Computed values

MgZn₃Ti₂O₈ (C2/c)
functional: r2SCAN
atomic volume: 10.7 Å^3/atom

TiNi₂Zr (Fm3̄m), constrained to the TiNi₂Al lattice
functional: LDA
density of electronic states g(E) within roughly 0.2 eV on either side of the Fermi level: 1.143 states/eV per atom
average band velocity magnitude at EF: 3.649 10⁵ m/s
largest single-site spin moment (m_max): 0.000 Bohr magnetons

CsTeO2F (Cm)
functional: r2SCANh
total magnetic moment per atom: 0.00 μ_B/atom

Ga₂InAlP₄ (P3m1), ordering with P3m1 symmetry, 20% of pairs unlike
functional: LDA
calculated E_gap: 0.95 eV

Li2ThN2 (P-3m1)
functional: r2SCAN
ΔHf: -1.21 eV atom⁻¹

rutile GeO2 (P42/mnm), (100) surface, 6.6 Å film
functional: HSE06@PBE
E_vac − E_VBM: 9.81 eV

BaZn2 (Imma)
functional: r2SCAN
mass density: 5.76 g/cm³
decomposition energy (negative if stable): 21 meV per atom
atomisation energy per atom: 1.86 eV atom⁻¹
DOS at EF: 0.54 per eV per atom

TiMo (Pm3̄m)
functional: PBEsol
remark: without LO-TO splitting
highest phonon wavenumber at q = 0 (without LO–TO splitting): 249 1/cm